Crystal & Symmetry & Method & Result \\
\hline
Ca$_{2}$Pt$_{7}$GaSi$_{3}$ & #119 & r²SCAN & (ρλ)_max (worst transport axis) 105 ×10⁻¹⁶ Ω m² \\
La3In4 & Immm & r²SCAN & (ρλ)_max (worst transport axis) 94.3 ×10⁻¹⁶ Ω m²; degree of transport spin polarisation 14 % \\
Y$_{2}$Ga & #62 & r²SCAN & (ρλ)_max (worst transport axis) 42.2 ×10⁻¹⁶ Ω m²; degree of transport spin polarisation 65 % \\
Fe4Al13 & C2/m & r²SCAN & (ρλ)_max (worst transport axis) 81.6 ×10⁻¹⁶ Ω m² \\
Ru$_{3}$Al$_{2}$B$_{2}$ & #65 & r²SCAN & (ρλ)_max (worst transport axis) 22.2 ×10⁻¹⁶ Ω m² \\
Sr$_{2}$Pt$_{4}$ZnAl$_{3}$ & #115 & r²SCAN & (ρλ)_max (worst transport axis) 28.4 ×10⁻¹⁶ Ω m² \\
Ag$_{2}$Au$_{7}$Zn$_{2}$ & #2 & r²SCAN & (ρλ)_max (worst transport axis) 15.2 ×10⁻¹⁶ Ω m² \\
HfNi$_{9}$Si$_{2}$ & #123 & r²SCAN & (ρλ)_max (worst transport axis) 27.5 ×10⁻¹⁶ Ω m² \\
Ti3InN & Cmmm & r²SCAN & (ρλ)_max (worst transport axis) 31.6 ×10⁻¹⁶ Ω m²; degree of transport spin polarisation 3 % \\
ZrMnFeP$_{2}$ & #119 & r²SCAN & (ρλ)_max (worst transport axis) 15.5 ×10⁻¹⁶ Ω m² \\
Fe3Ni4Rh & Pmma & r²SCAN & (ρλ)_max (worst transport axis) 12.7 ×10⁻¹⁶ Ω m²; degree of transport spin polarisation 72 % \\
TbMg$_{2}$ & #194 & r²SCAN & (ρλ)_max (worst transport axis) 19.7 ×10⁻¹⁶ Ω m² \\
SrLa$_{4}$Te$_{5}$ & #139 & r²SCAN+rVV10 & (ρλ)_max (worst transport axis) 29.4 ×10⁻¹⁶ Ω m² \\
Sc2MnAl3 & P63/mmc & r²SCAN & (ρλ)_max (worst transport axis) 28.4 ×10⁻¹⁶ Ω m²; degree of transport spin polarisation 26 % \\
Ca$_{2}$RuPt$_{3}$Ge$_{4}$ & #115 & r²SCAN & (ρλ)_max (worst transport axis) 37.3 ×10⁻¹⁶ Ω m² \\
Zr$_{5}$Fe$_{2}$ & #15 & r²SCAN & (ρλ)_max (worst transport axis) 36.3 ×10⁻¹⁶ Ω m² \\